{"compound": "amorphous lanthanum-silicon-oxygen (18.2 at.% La, 18.2 at.% Si and 63.6 at.% O)", "system": "Ta_La center, average over sites", "method": "HSE06 hybrid DFT", "remark": "this method missed its lab check; a learned potential made the glass", "vertical level above valence band (charge -1 to 0) [eV]": 3.32, "vertical level below conduction band (charge -1 to 0) [eV]": 2.52}
{"compound": "amorphous aluminum-oxygen (40 at.% Al and 60 at.% O)", "system": "As_O center, average over sites", "method": "HSE06 hybrid DFT", "remark": "this method missed its lab check; a learned potential made the glass; often inside a band", "vertical level above valence band (charge +1 to 0) [eV]": 5.41, "vertical level below conduction band (charge +1 to 0) [eV]": 0.06}
{"compound": "amorphous silicon-nitrogen-oxygen (36.4 at.% Si, 18.2 at.% N and 45.5 at.% O)", "system": "Cl_O center, average over sites", "method": "HSE06 hybrid DFT", "remark": "this method missed its lab check in oxides; a learned potential made the glass; HSE06 spreads holes too much in silica; only 1 of 6 sites gave a value", "vertical level above valence band (charge 0 to +1) [eV]": 0.83, "vertical level below conduction band (charge 0 to +1) [eV]": 5.12, "vertical level above valence band (charge 0 to -1) [eV]": 5.98, "vertical level below conduction band (charge 0 to -1) [eV]": -0.04, "vertical level above valence band (charge -1 to 0) [eV]": 0.91, "vertical level below conduction band (charge -1 to 0) [eV]": 5.04}
{"compound": "amorphous aluminum-magnesium-oxygen (28.6 at.% Al, 14.3 at.% Mg and 57.1 at.% O)", "system": "Os_Mg center, average over sites", "method": "HSE06 hybrid DFT", "remark": "this method missed its lab check; a learned potential made the glass", "vertical level above valence band (charge +3 to +2) [eV]": 2.05, "vertical level below conduction band (charge +3 to +2) [eV]": 3.12, "vertical level above valence band (charge +2 to +1) [eV]": 3.44, "vertical level below conduction band (charge +2 to +1) [eV]": 1.74, "vertical level above valence band (charge +1 to +2) [eV]": 0.78, "vertical level below conduction band (charge +1 to +2) [eV]": 4.40}
{"compound": "amorphous silicon-oxygen (33.3 at.% Si and 66.7 at.% O)", "system": "Br_O center, average over sites", "method": "HSE06 hybrid DFT", "remark": "this method missed its lab check; a learned potential made the glass; HSE06 spreads holes too much in silica; only 2 of 6 sites gave a value", "vertical level above valence band (charge -1 to 0) [eV]": 2.66, "vertical level below conduction band (charge -1 to 0) [eV]": 4.80}
{"compound": "amorphous zirconium-oxygen (33.3 at.% Zr and 66.7 at.% O)", "system": "Auᵢ center, average over sites", "method": "HSE06 hybrid DFT", "remark": "this method missed its lab check; a learned potential made the glass", "vertical level above valence band (charge -1 to 0) [eV]": 2.04, "vertical level below conduction band (charge -1 to 0) [eV]": 3.17}
{"compound": "amorphous gallium-oxygen (40 at.% Ga and 60 at.% O)", "system": "Cuᵢ center, average over sites", "method": "HSE06 hybrid DFT", "remark": "this method missed its lab check; a learned potential made the glass; only 3 of 6 sites gave a value", "vertical level above valence band (charge +3 to +2) [eV]": 1.15, "vertical level below conduction band (charge +3 to +2) [eV]": 2.61}
{"compound": "amorphous InGaZnO4", "system": "As on In's site, mean over sites", "method": "HSE06 hybrid DFT", "remark": "this method missed its lab check; a learned potential made the glass; often inside a band", "vertical level above valence band (charge +1 to 0) [eV]": 2.90, "vertical level below conduction band (charge +1 to 0) [eV]": -0.21}